r²SCAN run on OsSbS (P21/c, no. 14) finished: C46 = -25.5 GPa
PET-OMAD-S (machine-learned potential) run on HgZn3Se3Te (Pmm2, no. 25) finished: V/N = 25.3 Å3/atom
r²SCAN+rVV10 with HSE06 band edges run on Se2S (C2, no. 5), O on the S site (OS) finished: emission bandwidth at room temperature for hole capture by a center of charge -1 = 0.47 eV
PBEsol run on Sc10CoRu (P-1, no. 2) finished: ΔEf = -0.15 eV/atom
r²SCAN+rVV10 run on AgZnInSe3 (Cm, no. 8) finished: heat capacity per unit mass at constant volume and 298 K = 0.273 J/(g K)
r²SCAN+rVV10 run on GaC2H6TeCl (P1, no. 1) finished: density = 2.76 g/cm3, formation energy with respect to competing phases = 27 meV atom⁻¹, energy of cohesion = 3.68 eV/atom
r²SCAN shifted to the HSE06 gap run on Cs3SrAg2(SCN)7 (I-42m, no. 121) finished: threshold energy for direct absorption of 1 per micrometer = 4.58 eV, calculated energy difference ΔE (absorption onset minus band gap) = 0.06 eV, threshold energy for direct absorption of 10 per micrometer = 4.90 eV, coefficient of direct absorption for 589 nm light = 0.00 per μm, ideal solar conversion efficiency of a 0.5 micron thick PV cell without phonon-assisted absorption = 0.0 %
r²SCAN run on Ti3CO2 (Fddd, no. 70), (102) surface finished: workfunction = 2.96 eV
HSE06 run on ScInAlN3 (C2/c, no. 15), (010) surface, 14.0 Å film finished: calculated lowest direct bandgap = 0.701 eV
HSE06 run on PbMn7O12 (Im-3, no. 204) finished: calculated band-gap energy = 0.00 eV
HSE06 run on Na2LiScCl6 (R3) finished: calculated largest eigenvalue gap in the neighborhood of the Fermi level = 5.619 eV, calculated occupied-unoccupied gap = 5.619 eV
r²SCAN run on pentacopper silicide (P4/mmm, no. 123) finished: Bader volume averaged over Cu sites = 11.4 Å3, Bader volume averaged over Si sites = 13.0 Å3
r²SCAN+rVV10 run on GaSiSe (R-3m) (remark: without LO-TO splitting) finished: highest optical phonon frequency at Γ = 514 cm⁻¹
DD-r²SCANH with spin-orbit coupling run on Mg4Te3S (P-43m, no. 215) finished: offset of the lowest direct gap above the band gap computed with DD-r²SCANH = 0.00 eV
r²SCAN run on Zr4PdSi (P4/mcc, no. 124) finished: ΔEf = -0.63 eV/atom
r²SCAN run on Ta2Ir2GaSb (I-42d, no. 122) finished: conduction-band Fröhlich electron–phonon coupling constant = 0.248, electron-polaron binding energy Eb = 6.9 meV, e⁻ polaron eff. mass = 0.34 m_0, hole Fröhlich coupling constant = 0.322, hole polaron stabilization energy = 9.0 meV, hole polaron effective mass = 0.58 m_0
PBEsol+DMFT run on TaCo6Cu (P4/mmm, no. 123), +3% uniaxial strain along [001] finished: maximum dynamically screened moment of a d shell in the paramagnetic state = 0.872 μB, maximum equal-time d-shell moment = 1.621 μB, quasiparticle mass enhancement = 2.062
r²SCAN run on TbPt2Si2 (I4/mmm, no. 139) finished: interband ε2 at 0.5 eV = 43, interband ε2 at 0.75 eV = 41, interband ε2 at 1 eV = 30, interband ε2 at 1.25 eV = 22, interband ε2 at 1.5 eV = 19, interband ε2 at 2 eV = 11
r²SCAN run on Y6ON5 (C2/m, no. 12) finished: modulus of rigidity = 124 GPa, elastic modulus = 300 GPa, Poisson coefficient = 0.20, density = 5.92 g/cm3, bulk modulus (K) = 169 GPa, elastic anisotropy index Aᵁ = 0.00
r²SCAN run on Ag6MgF12 (R-3) finished: bulk resistivity times mean free path along the axis where the product is largest = 128 ×10⁻¹⁶ Ω m², degree of spin polarization of the current = -100 %
r²SCAN run on Fe7C3 (P63mc, no. 186) finished: Fe–C nearest-neighbor distance = 1.93 Å
r²SCAN run on Ca2NiGa3 (P63/mmc, no. 194) finished: V/N = 18.6 Å3/atom
r²SCAN run on In2TaAlB8 (P6/mmm, no. 191) finished: V/N = 11.3 Å3/atom
r²SCAN+U run on AlRh3Ir8V12O48 (C2/m, no. 12) finished: ΔEf = -1.80 eV/atom